{"formula": "Na6WP4", "sg": "P63mc", "case": "holes", "xc": "HSE06 + SOC", "Seebeck coefficient at 600 K (doping 1e+18 per cm³) [μV/K]": 766, "Seebeck coefficient at 600 K (doping 1e+19 per cm³) [μV/K]": 568, "Seebeck coefficient at 600 K (doping 1e+20 per cm³) [μV/K]": 370, "Seebeck coefficient at 600 K (doping 1e+21 per cm³) [μV/K]": 175}
{"formula": "Na2Cd3P4O14", "sg": "P-1", "case": "holes", "xc": "HSE06 + SOC", "remark": "The holes are so heavy that they may hop rather than move in bands, which the calculation assumes", "Seebeck coefficient at 600 K (doping 1e+18 per cm³) [μV/K]": 778, "Seebeck coefficient at 600 K (doping 1e+19 per cm³) [μV/K]": 580, "Seebeck coefficient at 600 K (doping 1e+20 per cm³) [μV/K]": 382, "Seebeck coefficient at 600 K (doping 1e+21 per cm³) [μV/K]": 187}
{"formula": "ZrScCuS4", "sg": "Imma", "case": "holes", "xc": "r²SCAN + SOC", "remark": "The undoped crystal's own electrons and holes change the coefficient by 10 μV/K or more up to 10¹⁹ per cm³ at 300 K, up to 10²⁰ at 600 K and up to 10²⁰ at 900 K, and the second set's often at heavier doping and lower temperature too. Those values, of which some even have their sign reversed, hang on the gap, and on giving electrons and holes the same relaxation time. r2SCAN usually makes a gap too narrow. HSE06 gives these bands a gap of 0.74 eV", "Seebeck coefficient at 600 K (doping 1e+18 per cm³) [μV/K]": -12, "Seebeck coefficient at 600 K (doping 1e+19 per cm³) [μV/K]": 79, "Seebeck coefficient at 600 K (doping 1e+20 per cm³) [μV/K]": 232, "Seebeck coefficient at 600 K (doping 1e+21 per cm³) [μV/K]": 94}
{"formula": "double perovskite WMgBa2O6", "sg": "Fm-3m", "case": "holes", "xc": "r²SCAN + SOC", "Seebeck coefficient at 600 K (doping 1e+18 per cm³) [μV/K]": 827, "Seebeck coefficient at 600 K (doping 1e+19 per cm³) [μV/K]": 629, "Seebeck coefficient at 600 K (doping 1e+20 per cm³) [μV/K]": 431, "Seebeck coefficient at 600 K (doping 1e+21 per cm³) [μV/K]": 234}
{"formula": "Gd2S3-type Y2O3", "sg": "Pnma", "case": "electrons", "xc": "HSE06 + SOC", "Seebeck coefficient at 600 K (doping 1e+18 per cm³) [μV/K]": -530, "Seebeck coefficient at 600 K (doping 1e+19 per cm³) [μV/K]": -334, "Seebeck coefficient at 600 K (doping 1e+20 per cm³) [μV/K]": -152, "Seebeck coefficient at 600 K (doping 1e+21 per cm³) [μV/K]": -39}
{"formula": "MgS", "sg": "R3m", "case": "electrons", "xc": "HSE06 + SOC", "Seebeck coefficient at 600 K (doping 1e+20 per cm³) [μV/K]": -76}
{"formula": "Sr(ClO4)2·4H2O", "sg": "P-1", "case": "holes", "xc": "r²SCAN + SOC", "remark": "The holes are so heavy that they may hop rather than move in bands, which the calculation assumes", "Seebeck coefficient at 600 K (doping 1e+18 per cm³) [μV/K]": 835, "Seebeck coefficient at 600 K (doping 1e+19 per cm³) [μV/K]": 637, "Seebeck coefficient at 600 K (doping 1e+20 per cm³) [μV/K]": 439, "Seebeck coefficient at 600 K (doping 1e+21 per cm³) [μV/K]": 242}
{"formula": "YOF", "sg": "Pnma", "case": "electrons", "xc": "r²SCAN + SOC", "Seebeck coefficient at 600 K (doping 1e+18 per cm³) [μV/K]": -827, "Seebeck coefficient at 600 K (doping 1e+19 per cm³) [μV/K]": -629, "Seebeck coefficient at 600 K (doping 1e+20 per cm³) [μV/K]": -431, "Seebeck coefficient at 600 K (doping 1e+21 per cm³) [μV/K]": -233}
{"formula": "Na4Ti5O12", "sg": "C2/m", "case": "holes", "xc": "r²SCAN + SOC", "Seebeck coefficient at 600 K (doping 1e+18 per cm³) [μV/K]": 785, "Seebeck coefficient at 600 K (doping 1e+19 per cm³) [μV/K]": 587, "Seebeck coefficient at 600 K (doping 1e+20 per cm³) [μV/K]": 389, "Seebeck coefficient at 600 K (doping 1e+21 per cm³) [μV/K]": 195}
{"formula": "PrTlTe2", "sg": "R-3m", "case": "holes", "xc": "r²SCAN + SOC", "remark": "The undoped crystal's own electrons and holes change the coefficient by 10 μV/K or more up to 10¹⁸ per cm³ at 900 K, and the second set's often at heavier doping and lower temperature too. Those values hang on the gap, and on giving electrons and holes the same relaxation time. r2SCAN usually makes a gap too narrow. In the DFT code and without spin-orbit coupling, HSE06 gives these bands a gap of 0.95 eV", "Seebeck coefficient at 600 K (doping 1e+18 per cm³) [μV/K]": 382, "Seebeck coefficient at 600 K (doping 1e+19 per cm³) [μV/K]": 198, "Seebeck coefficient at 600 K (doping 1e+20 per cm³) [μV/K]": 72}
{"formula": "Mg2Ba3Sb4", "sg": "C2/m", "case": "holes", "xc": "r²SCAN + SOC", "remark": "The undoped crystal's own electrons and holes change the coefficient by 10 μV/K or more up to 10²⁰ per cm³ at 300 K, up to 10²⁰ at 600 K and up to 10²⁰ at 900 K, and the second set's often at heavier doping and lower temperature too. Those values, of which some even have their sign reversed, hang on the overlap, and on giving electrons and holes the same relaxation time. r2SCAN can close a real gap. HSE06 gives these bands no gap", "Seebeck coefficient at 600 K (doping 1e+18 per cm³) [μV/K]": -21, "Seebeck coefficient at 600 K (doping 1e+19 per cm³) [μV/K]": -18, "Seebeck coefficient at 600 K (doping 1e+20 per cm³) [μV/K]": 12}
{"formula": "cubic antiperovskite Ca3GeO", "case": "holes", "xc": "HSE06 + SOC", "Seebeck coefficient at 600 K (doping 1e+18 per cm³) [μV/K]": 398, "Seebeck coefficient at 600 K (doping 1e+19 per cm³) [μV/K]": 248, "Seebeck coefficient at 600 K (doping 1e+20 per cm³) [μV/K]": 115}